r²SCAN predicts that CaNb2O4 [Pbcm] (at 600 K) has a heat-carrier mean free path (median) of 26 nm, a median group velocity v$_g$ of the heat carriers of 4.4 km/s and a median τ of heat-carrying phonons of 5.7 ps. r²SCAN+rVV10 gives Cs$_2$O$_2$ [Immm, orthorhombic] a splitting of the top two valence bands of 0.58 eV. r²SCAN+rVV10 predicts that PbTi2O6 [Pbcn] has a calculated band gap E$_g$ of 2.3 eV. r²SCAN predicts that Sr$_2$Ir$_2$AlSi [P4mm, tetragonal] has a formation enthalpy of -0.7 eV per atom. r²SCAN predicts that a random alloy of In0.75Mo0.25N [P63mc] (remark: The cell didn't keep the structure that is given, since its atoms moved up to 1.2 Å from their sites, so its values are those of a distorted form) has a site-averaged size of the atomic-sphere spin moment on molybdenum of 0.27 Bohr magnetons. r²SCAN predicts that Hf3ZrO8 [P1] (at 300 K) has a cubic anharmonicity of the forces at classical thermal amplitudes as a percentage of the harmonic term of 12, a four-phonon scattering as a percentage of all scattering of heat-carrying phonons of 3 and a percentage of lattice thermal conductivity from wave-like tunnelling of 4. r²SCAN predicts that AgPF$_6$(110) [Fm$\bar{3}$m, cubic] (top layer 2 F, then AgPF$_2$, from the bulk band edges) has a surface IP of 7.7 eV. r²SCAN+rVV10 gives NiAu2(CN)8·8H2O [P-1] an O 2p orbital occupancy per atom of 5.0, a barycentre of the filled part of the O 2p band referenced to the valence band edge E$_v$ of -4.25 eV, a N 2p orbital occupancy per atom of 3.6, a barycentre of the filled part of the N 2p band referenced to the valence band edge E$_v$ of -3.46 eV, a H 1s orbital occupancy per atom of 0.4 and a barycentre of the filled part of the H 1s band referenced to the valence band edge E$_v$ of -7.32 eV.